Computed values

BiSb3S6 (P21/m) | the RPA on formation and cohesion (on r2SCAN's orbitals) | cohesive energy E_coh from ACFDT-RPA 3.03 eV/atom | formation energy in the random phase approximation -0.319 eV/atom
Ag₂SnF₇ (C2/c) | the RPA on formation and cohesion (on r2SCAN's orbitals) | cohesive energy E_coh from ACFDT-RPA 3.22 eV/atom
BaSF (C2/m) | the RPA on formation and cohesion (on r2SCAN's orbitals) | cohesive energy E_coh from ACFDT-RPA 4.68 eV/atom | formation energy in the random phase approximation -2.93 eV/atom
ordered MgSe₀.₈S₀.₂ (Immm) | the RPA on formation and cohesion (on r2SCAN's orbitals) | cohesive energy E_coh from ACFDT-RPA 3.47 eV/atom | formation energy in the random phase approximation -1.56 eV/atom